First-principles data

According to r2SCAN+rVV10, C38H30S2 in P-1 has an average volume per atom of 9.5 Å3/atom.
At the r2SCAN+SOC level, electron transport in chalcopyrite BeSiN2 shows a Seebeck coefficient at room temperature and a carrier concentration of 1e+18 cm⁻³ of -390 μV K⁻¹, a Seebeck coefficient at room temperature and a carrier concentration of 1e+19 cm⁻³ of -210 μV K⁻¹, a Seebeck coefficient at room temperature and a carrier concentration of 1e+20 cm⁻³ of -97 μV K⁻¹ and a Seebeck coefficient at room temperature and a carrier concentration of 1e+21 cm⁻³ of -25 μV K⁻¹.
At the r2SCAN meta-GGA level, Ru5Al4Si in No. 123 shows an interband contribution to ε2 at 3 eV of 11 and an interband contribution to ε2 at 5 eV of 6.6.
According to r2SCAN meta-GGA, Ba2YPtO6 in No. 225 has a mean-field estimate of the ordering temperature of 235 K, a Curie-Weiss temperature θCW of 235 K and a magnon band width of 169 meV.
At the r2SCAN meta-GGA level, a Sc5Ge2Te2(100) slab in No. 64 (terminated by Te over 2 Sc) shows a mean tensile surface stress (τ11 + τ22)/2 of 1.5 N/m.
At the r2SCAN meta-GGA level, Ag2SnSTe2 in Cmc21 shows an E_f of -0.19 eV/atom.
At the r2SCAN meta-GGA level, Sr2InRh3O8 in No. 160 (600 K) shows a κL of 1.6 W/m-K, a lattice contribution to thermal conductivity in the isotopically pure limit of 1.6 W/m-K, a phonon thermal conductivity κph in grains of size 100 nm of 1.5 W/m-K, a thermal diffusivity of the lattice of 0.58 mm²/s, a CV/V of 2.73 MJ/(m³ K) and a mode-heat-capacity-weighted average anharmonic linewidth as a percentage of frequency of 6.5.
According to r2SCAN+rVV10, Ba4Sb2N in No. 139 has a per-atom electron population of the occupied N(2p) states of 4.5 and an occupied N 2p band centre relative to EF of -1.43 eV.
According to HSE06 hybrid DFT, Y4ScSe4 in No. 87 has a density of states within about 0.4 eV of the Fermi energy of 0.537 states/eV per atom.
At the r2SCAN+rVV10 level, a Ba2P7Br(100) slab in No. 11 (terminated by Br over Ba and 2 P) shows a surface energy of 0.50 J/m².
According to HSE06 hybrid DFT, Ba2CaScSb2 in No. 115 has a softest optical mode frequency at q = 0 (negative if unstable) of 45.79 cm⁻¹.
According to r2SCAN+rVV10, CaGaAlSe4 in No. 125 has an rms vibrational amplitude of calcium in the c direction at 298 K of 0.146 Å, a root mean square atomic displacement (Ca, ⊥ c, 298 K) of 0.122 Å, an rms vibrational amplitude of gallium in the c direction at 298 K of 0.084 Å, a root mean square atomic displacement (Ga, ⊥ c, 298 K) of 0.107 Å, an rms vibrational amplitude of aluminum in the c direction at 298 K of 0.081 Å and a root mean square atomic displacement (Al, ⊥ c, 298 K) of 0.112 Å.